According to r2SCAN, Zn4PdBa2Si3 (space group P-4m2) has a conventional cell volume (Z = 1) of 205.1 Å³.
At the optB86b-vdW level, Ge3C (space group P-4m2) shows a unit cell volume (Z = 1) of 70.57 Å³ and a volume per atom of 17.64 Å³.
At the r2SCAN+D3(BJ) level, bismuth diselenide (space group C2/m) shows a unit cell volume (24 atoms) of 667.7 Å³.
According to r2SCAN+U, Mn3SbO8 (space group P-42_1m) has a unit-cell volume of 244.3 Å³ and a number of atoms in the cell of 24.
According to PET-OMat-S (machine-learned potential), PtNb4Ta5 (space group P4/mmm) has a unit cell volume (Z = 1) of 179.9 Å³.
According to WC, Mg3Hg3S4Se2 (space group Cm) has a cell volume V (Z = 2) of 484.0 Å³.
According to PBEsol, CdMgTe2 (space group P-4m2) has a unit cell volume (4 atoms) of 135.0 Å³.
At the PBEsol level, NiCu2SiSe4 (space group Fmm2) shows a unit cell volume of 629.9 Å³ and a number of formula units Z of 4.
According to r2SCAN, PtRu (space group Pm-3m) has a unit cell volume (2 atoms) of 29.57 Å³.
At the r2SCAN+U level, MoCrYO6 (space group P-31c) shows a unit cell volume of 217.6 Å³, a number of atoms in the cell of 18 and a volume per atom of 12.09 Å³.
According to GFN1-xTB (tight binding), Pt2NbSSe5 (space group P3m1) has a unit cell volume of 160.2 Å³ and a number of formula units Z of 1.
At the PBEsol level, Co2RuSi6 (space group P-3m1) shows a cell volume of 119.0 Å³ and a number of atoms in the cell of 9.
According to r2SCAN+rVV10, ZnMg2S3 (space group Cmc2_1) has a unit cell volume (24 atoms) of 513.4 Å³ and a volume per atom of 21.39 Å³.
According to r2SCAN+U, Nb-1212 (NbCu2GdSr2O8) (space group I4/mcm) has a volume of the conventional unit cell (Z = 4) of 696.6 Å³.
According to PBEsol, AlCu2Ba (space group P6_3/mmc) has a unit-cell volume of 177.8 Å³ and a number of atoms in the cell of 8.
According to PET-OMAD-S (machine-learned potential), rock salt titanium monocarbide has a cell volume V (8 atoms) of 79.12 Å³ and a volume per atom of 9.890 Å³.
According to r2SCAN, Cs3NaPd2H4 (space group Amm2) has a cell volume of 502.2 Å³ and a number of formula units Z of 2.
According to r2SCAN, Sn2ZnAgTa2TiGe (space group C2) has a cell volume (Z = 20) of 2957 Å³.
According to PET-OMat-S (machine-learned potential), titanium monophosphide (space group Fm-3m) has a conventional cell volume of 123.7 Å³ and a number of formula units Z of 4.
According to PBE, GeSi4C5 (space group I-4m2) has a cell volume V of 216.5 Å³ and a number of formula units Z of 2.
According to vdW-DF3-opt1, SnHgAgCuS4 (space group I-4) has a unit cell volume (Z = 2) of 361.9 Å³.
At the HSE06 level, TaMn3O8 (space group P1) shows a unit cell volume of 118.9 Å³, a number of formula units Z of 1 and a volume per atom of 9.910 Å³.
At the r2SCAN level, Pb2SeTe (space group P4mm) shows a unit cell volume of 130.8 Å³ and a number of formula units Z of 1.
According to r2SCAN+SOC, Ga2Pt3Ca (space group P6/mmm) has a cell volume of 106.3 Å³ and a number of atoms in the cell of 6.
According to HSE06, Zn5MgS4Te2 (space group Cm) has a conventional cell volume of 558.6 Å³, a number of formula units Z of 2 and a volume per atom of 23.27 Å³.
At the r2SCAN level, Mn4Cu3F14 (space group P3) shows a cell volume V (Z = 1) of 256.2 Å³ and a volume per atom of 12.20 Å³.
At the PET-OMat-S (machine-learned potential) level, Cr2V4N3 (space group C2) shows a unit cell volume (Z = 2) of 183.5 Å³ and a volume per atom of 10.19 Å³.
At the LDA level, rock salt indium(III) phosphide shows a conventional cell volume of 160.0 Å³ and a number of atoms in the cell of 8.
According to r2SCAN+rVV10, SnSc2O5 (space group Cmc2_1) has a unit-cell volume (32 atoms) of 423.7 Å³ and a volume per atom of 13.24 Å³.
According to r2SCAN, Ni5CrTi6 (space group Cmmm) has a cell volume of 320.8 Å³, a number of formula units Z of 2 and a volume per atom of 13.37 Å³.
According to PBEsol, Al3CuRu4 (space group P4/mmm) has a cell volume V of 104.0 Å³, a number of atoms in the cell of 8 and a volume per atom of 13.00 Å³.
At the r2SCAN+U level, Ti8O13 (space group R-3) shows a unit cell volume (hexagonal axes, 63 atoms) of 759.2 Å³ and a volume per atom of 12.05 Å³.